DFT results

GeIrS3 in P21/m / r2SCAN+rVV10 / reflectance (450 nm): 35 % / reflectance (550 nm): 41 % / reflectance (633 nm): 39 % / reflectance (650 nm): 38 %
AlZn3Zr2 in Fmmm / r2SCAN / reflectance (450 nm): 41 % / reflectance (550 nm): 47 % / reflectance (633 nm): 49 % / reflectance (650 nm): 49 %
Al6Pt4La in P-6m2 / r2SCAN / reflectance (450 nm): 47 % / reflectance (550 nm): 54 % / reflectance (633 nm): 58 % / reflectance (650 nm): 59 %
Co2HfSc2 in C2/c / r2SCAN / reflectance (450 nm): 52 % / reflectance (550 nm): 58 % / reflectance (633 nm): 57 % / reflectance (650 nm): 57 %